First-principles data

Within r2SCAN+SOC, Zr$_{2}$TaWN$_{2}$ (P4mm) is found to have a conventional cell volume of 88.64 Å³ and a number of formula units Z of 1.

Zn$_{2}$SnO$_{3}$(CO$_{3}$) (C2/m) was studied in r2SCAN+rVV10, where its conventional cell volume (Z = 4) equals 442.0 Å³.

Within PET-OMat-S (machine-learned potential), Nb$_{2}$Au (C2/m) is found to have a conventional cell volume (12 atoms) of 217.4 Å³.

Li$_{3}$TlCl$_{6}$ (C2/m) was studied in r2SCAN, where its conventional cell volume equals 433.8 Å³, its number of atoms in the cell equals 20 and its volume per atom equals 21.69 Å³.

wurtzite InN (P6$_{3}$mc) was studied in PBE, where its conventional cell volume equals 64.37 Å³ and its number of atoms in the cell equals 4.

Within PET-OMAD-S+D3(BJ) (machine-learned potential), YBi$_{3}$S$_{4}$Se$_{2}$ (Pm) is found to have a conventional cell volume of 249.1 Å³ and a number of atoms in the cell of 10.

Within PBE, RuCo5Ni2Al18 (Cm) is found to have a conventional cell volume of 734.2 Å³ and a number of formula units Z of 2.

Y$_{3}$Al$_{4}$Sn$_{2}$ (C2/m) was studied in r2SCAN, where its conventional cell volume (Z = 2) equals 418.5 Å³.

BaFeSi4O10 (P4/ncc) was studied in r2SCAN, where its conventional cell volume equals 919.7 Å³ and its number of formula units Z equals 4.

Sn$_{2}$TiTe$_{6}$ (P-31m) was studied in rev-vdW-DF2, where its conventional cell volume equals 273.7 Å³ and its number of formula units Z equals 1.

Ca2Pd3Cu (R-3m) was studied in r2SCAN+SOC, where its conventional cell volume (hexagonal axes, 18 atoms) equals 327.5 Å³ and its volume per atom equals 18.20 Å³.

AlBNSb (P-6m2) was studied in r2SCAN+D3(BJ)+SOC, where its conventional cell volume (Z = 1) equals 68.17 Å³.

TaNb$_{2}$VO$_{10}$ (Amm2) was studied in PBEsol, where its conventional cell volume (Z = 2) equals 455.9 Å³ and its volume per atom equals 16.28 Å³.

HfRu$_{8}$Si$_{7}$ (P4/mmm) was studied in r2SCAN, where its conventional cell volume equals 206.4 Å³ and its number of atoms in the cell equals 16.

Within r2SCAN, FeGaAl (I4mm) is found to have a conventional cell volume of 77.58 Å³, a number of formula units Z of 2 and a volume per atom of 12.93 Å³.

Ti$_{2}$InP (P6$_{3}$/mmc) was studied in r2SCAN, where its conventional cell volume (Z = 2) equals 144.9 Å³.

Within rVV10, C4I2F6Te (C2/c) is found to have a conventional cell volume of 1066 Å³ and a number of formula units Z of 4.

C$_{10}$H$_{12}$ClF$_{6}$N$_{4}$OPPtS (P-1) was studied in r2SCAN+rVV10, where its conventional cell volume equals 807.3 Å³, its number of atoms in the cell equals 74 and its volume per atom equals 10.91 Å³.

half-Heusler NbCoSb (F-43m) was studied in vdW-DF2, where its conventional cell volume (12 atoms) equals 233.4 Å³.

Mo$_{3}$W$_{3}$Sn$_{2}$ (R-3) was studied in HSE06, where its conventional cell volume (hexagonal axes) equals 787.9 Å³, its number of formula units Z equals 6 and its volume per atom equals 16.41 Å³.

Within PET-OMat-S (machine-learned potential), Y$_{2}$GaAlN$_{4}$ (Cm) is found to have a conventional cell volume of 237.1 Å³ and a number of formula units Z of 2.

Sn$_{2}$SiGeO$_{8}$ (Pmmm) was studied in r2SCAN, where its conventional cell volume (24 atoms) equals 249.0 Å³.

Ti$_{3}$Co$_{3}$Ge$_{2}$Si (P-6) was studied in PBE, where its conventional cell volume equals 121.7 Å³, its number of formula units Z equals 1 and its volume per atom equals 13.52 Å³.

YbPt$_{5}$P (P4/mmm) was studied in r2SCAN, where its conventional cell volume equals 113.0 Å³ and its number of atoms in the cell equals 7.